Computed values

formula  symmetry  method  cell volume V [Å³]  number of formula units Z
ZnCdTe2  P-4m2  bond-order (force field)  122.4  1